Computed values

film of rhombohedral ZnGeO3(0001) on tetragonal Sr4As2O(101) | r2SCAN+rVV10 | work per unit area to separate the interface into two free surfaces: 1.79 J m⁻² | shortest nearest-neighbour distance across the interface: 2.38 angstrom | interfacial dipole energy: 1.28 eV
film of C49 ZrSi2(021) on hexagonal Ru(0001) | r2SCAN+rVV10 | work per unit area to separate the interface into two free surfaces: 4.43 J m⁻² | shortest nearest-neighbour distance across the interface: 2.25 angstrom | Φ(ZrSi2) − Φ(Ru): -0.328 eV
film of cubic LaRh2(110) on rhombohedral RbHoS2(10-11) | r2SCAN+rVV10 (remark: this method failed a lab check: work of separation) | work per unit area to separate the interface into two free surfaces: 1.23 J m⁻²
film of tetragonal BiOI(001) on orthorhombic Ag2SeO4(011) | r2SCAN+rVV10 | work per unit area to separate the interface into two free surfaces: 0.39 J m⁻² | shortest nearest-neighbour distance across the interface: 2.85 angstrom | interfacial dipole energy: -0.98 eV
film of rhombohedral As(0001) on monoclinic HfO2(10-1) | r2SCAN+rVV10 (remark: this method failed a lab check: work of separation) | work per unit area to separate the interface into two free surfaces: 0.55 J m⁻²
R-3m RbDyS2(10-14) on R-3 CaPtF6(01-12) | r2SCAN+rVV10 | work per unit area to separate the interface into two free surfaces: 0.79 J m⁻² | shortest nearest-neighbour distance across the interface: 2.24 angstrom | interfacial dipole energy: -1.07 eV
film of cubic NaF(100) on tetragonal Ca4As2O(001) | r2SCAN+rVV10 | work per unit area to separate the interface into two free surfaces: 0.595 J m⁻² | shortest nearest-neighbour distance across the interface: 2.32 angstrom | interfacial dipole energy: -1.40 eV
film of hexagonal Zr(10-11) on orthorhombic YCuS2(100) | r2SCAN+rVV10 (remark: this method failed a lab check: work of separation) | work per unit area to separate the interface into two free surfaces: 1.80 J m⁻²